When the CuMnVO4(0 1 0) surface (space group No. 63) (on: cation) is calculated with r2SCAN+U, the adsorption energy E_ads of CO on a surface metal or metalloid cation is -0.75 eV, the adsorption energy E_ads of H2O on a surface metal or metalloid cation is -0.89 eV and the E_ads(CO) − E_ads(H2O) on a metal or metalloid ion is 0.14 eV.
We ran DFT (r2SCAN) on CoHf6N4 (space group No. 63) and found that its Co-3d N(EF) per eV per Co atom is 0.56, its Hf-5d N(EF) per eV per Hf atom is 0.40 and its N-2p N(EF) per eV per N atom is 0.081.
When Sr5Mg3 (space group No. 123) is calculated with DFT (r2SCAN), the L* is 77, the CIELAB a* is 12, the b* coordinate in CIELAB colour space is -2 and the CIELAB chroma C* is 12.
When EuPt2Si2 (space group No. 12) is calculated with DFT (r2SCAN), the near-Fermi-level density of states (DOS, window half-width ≈ 0.4 eV) is 1.140 states/eV per atom and the max. atomic spin moment ms is 6.760 μ_B.
We ran r2SCAN+rVV10 with HSE06 band edges on I4/mmm Ca4Bi2O(001) on I41/amd LuVO4(110) and found that its hole barrier from Ca4Bi2O into LuVO4 is 4.59 eV and its electron barrier from LuVO4 into Ca4Bi2O is 1.10 eV.
When AuGa2Se4 (space group No. 111) is calculated with r2SCAN+rVV10, the product of resistivity and electron mean free path along the least favourable axis is 78.9 ×10⁻¹⁶ Ω m².
When a substitutional Ga impurity at the Sn site in a sheet of HfMoSn2Se8 (1 out of 6) is calculated with hybrid DFT (HSE06) (remark: doubtful: the cells may differ in a second way, such as a distortion that only some of them made, so their differences needn't come from the stated change), the electron work function is 5.8 eV.
We ran r2SCAN+rVV10 with HSE06 band edges on Al vacancy in GaAlSb2 (space group R3m) and found that its number of singly occupied orbitals in the -1 charge state is 0.00, its number of singly occupied orbitals in the -2 charge state is 1 and its number of singly occupied orbitals in the -3 charge state is 0.00.